First-principles data

| compound | space group | case | method | energy of cleavage [J/m^2] |
|---|---|---|---|---|
| ordered InTe0.5Se0.5 | #160 | freestanding sheet, 2 layers | PET-OMAD-S+D3(BJ) (machine-learned potential) | 0.51 |
| SnBiSbTe4 | #160 | freestanding sheet, 2 layers | LDA | 0.36 |
| 3R-NbS2 | - | freestanding sheet, 5 layers | optB88-vdW | 0.48 |
| InGaSe2 | R3m | sheet, 1 layer | PBE+D3(BJ) | 0.31 |
| delta-GaSe | #186 | freestanding sheet, 4 layers | PBE+D3(BJ) | 0.30 |
| Sb2Te3 | R-3m | sheet, 3 layers | LDA | 0.33 |
| ordered W0.5Mo0.5Se2 | #51 | freestanding sheet, 2 layers | MACE-MPA-0+D3(BJ) (machine-learned potential) | 0.51 |
| ordered MoS0.5Se1.5 | #31 | freestanding sheet, 1 layer | PET-MAD-S 1.6+D3(BJ) (machine-learned potential) | 0.43 |